Simulation summary

Al5Fe (space group Pmma)
functional: r²SCAN
shear modulus: 50.9 GPa
E: 128 GPa
negative ratio of transverse to axial strain: 0.26
ρ_calc: 3.51 g cm⁻³
bulk modulus −V(∂P/∂V): 77.5 GPa
elastic anisotropy index Aᵁ: 2.7

BiSnInLa (space group Pmmm)
functional: r2SCAN+rVV10
real part of the dielectric function at 633 nm: -13
ε2 at 633 nm: 17

CaMgAsO4F (space group C2/c), Cl_O center, site 8f at 0.18 0.44 0.92
functional: DD-RSH-CAM
E(-1/+1) - E_VBM: 5.93 eV
E_CBM - E(-1/+1): 2.91 eV

CrSrF5 (space group P2_1/c)
functional: r2SCAN+U
average spin moment ms per Cr site including the moments it induces: 3 Bohr magnetons

LaSc (space group P-3m1)
functional: r2SCAN-L
enthalpy of formation: 0.1 eV/atom

FeTi4C2N3 (space group R3m)
functional: r²SCAN
volume: 9 Å³ per atom

glassy GeTiNbHfOx (Ge:Ti:Nb:Hf = 42:27:19:12)
functional: r2SCAN+rVV10
remark: a learned potential made the glass
300 K min. thermal conductivity (Cahill-Pohl): 0.86 W/(m K)
Cahill-Pohl lower limit to the thermal conductivity at high T: 0.94 W/(m K)
speed of sound (longitudinal): 4.63 km/s
S-wave velocity: 2.50 km/s

Mg2In3Ga4 (space group P-1)
functional: r²SCAN
unscreened free-carrier plasma energy ħω_p: 6.19 eV
lowest bare plasma energy over all polarisations: 5.03 eV
position of the lowest plasmon resonance: 12.34 eV
plasmonic figure of merit −ε′/ε″ at 633 nm: 1.0
αs (opaque sample): 18 %
visible transmittance T_vis at a film thickness of 10 nm: 11 %

scheelite calcium tungsten oxide
functional: r²SCAN
shear modulus: 38 GPa
E: 100 GPa
experimental value: shear modulus 37.18 GPa (tetragonal, 295 K, Hill average of single-crystal elastic constants), Young's modulus 96 GPa

AgPd2Mg4 (space group R-3m)
functional: r²SCAN
mean Bader charge on magnesium atoms: 1.51 e
mean Bader charge on palladium atoms: -2.46 e
mean Bader charge on silver atoms: -1.11 e

MgPt2Zn (space group I4/mmm)
functional: r²SCAN
partial DOS of Pt 5d states at EF per eV and Pt atom: 0.17
partial DOS of Zn 3d states at EF per eV and Zn atom: 0.006

Pd4YLa2Ge3 (space group P-4m2)
functional: r²SCAN
volume: 21 Å³ per atom

amorphous Hf66Ba18Al16 oxide
functional: r2SCAN+rVV10
remark: a learned potential made the glass
300 K min. thermal conductivity (Cahill-Pohl): 0.82 W/(m K)
Cahill-Pohl lower limit to the thermal conductivity at high T: 0.89 W/(m K)
speed of sound (longitudinal): 4.46 km/s
S-wave velocity: 2.37 km/s

Y2ZnSb4 (space group P-4m2)
functional: r²SCAN
volume: 26 Å³ per atom

RhAsSe (space group P213), at 600 K
functional: r²SCAN
third-order force as a percentage of the second-order force for classical thermal displacements: 16
percent of heat-carrying phonon scattering due to four-phonon processes: 9
wave-like tunneling share of κL in percent: 1

SnBiLiTe3 (space group P3m1)
functional: r2SCAN+rVV10
magnetic moment: 0.0 Bohr magnetons per atom

GeRuTe (space group P21/c)
functional: r2SCAN shifted to the HSE06 gap
calculated excess of the optical onset over the energy gap: 0.41 eV
direct absorption onset at α = 10 μm⁻¹: 1.47 eV
absorption coefficient at 589 nm from direct transitions: 26 per μm
ideal solar cell efficiency η (thickness L = 0.5 μm, direct absorption): 18.4 %

Pnma Ni2Si(101) on P63mc InN(10-10)
functional: r2SCAN+rVV10 with HSE06 band edges
remark: this method failed a lab check: a barrier's change between two metals on one substrate
n-type SBH: -0.69 eV
p-type SBH: 1.37 eV

amorphous La2O3, N on O's site
functional: HSE
remark: this method failed its lab check; a learned potential made the glass
σ of ε(+1/0) − E_VBM over sites: 0.25 eV
σ of ε(0/-1) − E_VBM over sites: 0.26 eV
σ of ε(+1/-1) − E_VBM over sites: 0.19 eV

Au2Mg2Eu (space group I4/mmm)
functional: MACE-MPA-0 (machine-learned potential)
lowest zone-center optical phonon frequency (negative if imaginary): 56.50 cm⁻¹

DyLi3Sb2 (space group P-3m1)
functional: r²SCAN
density of states at the Fermi level: 0.012 per eV per atom

TiScGe4 (space group Amm2)
functional: r²SCAN
partial DOS of Sc 3d states at EF per eV and Sc atom: 0.45
partial DOS of Ti 3d states at EF per eV and Ti atom: 0.64
partial DOS of Ge 4s states at EF per eV and Ge atom: 0.019
partial DOS of Ge 4p states at EF per eV and Ge atom: 0.15

GaZn3Ca2 (space group Cm)
functional: r²SCAN
unscreened free-carrier plasma energy ħω_p: 4.16 eV
lowest bare plasma energy over all polarisations: 3.14 eV
position of the lowest plasmon resonance: 12.45 eV
plasmonic figure of merit −ε′/ε″ at 633 nm: 0.26
αs (opaque sample): 36 %
visible transmittance T_vis at a film thickness of 10 nm: 22 %

NaYSeTe (space group R3m)
functional: LDA
remark: without LO-TO splitting
ω_max(Γ): 209 cm⁻¹